La3Co2Zn2 (C2/m) by r2SCAN meta-GGA -> B0 52 GPa
YMn₂Zn (R3m) by PET-OMat-S (machine-learned potential) -> B0 71 GPa
RhNiCu2 (I-4m2) by r2SCAN meta-GGA -> B0 198 GPa
Ti2Nb8Mo (C2/m) by r2SCAN meta-GGA -> B0 168 GPa